DFT results

TlCrP2S7 (C2)
functional: r2SCAN
S 3p electron count per atom (filled states): 4.5
VBM-referenced center of mass of the occupied S 3p partial DOS: -2.56 eV